Simulation summary

Cu3Au-type La3In by r²SCAN => net moment 0.23 μB/atom
antiferroelectric KCN by r²SCAN0 => volume 22.5 Å³/atom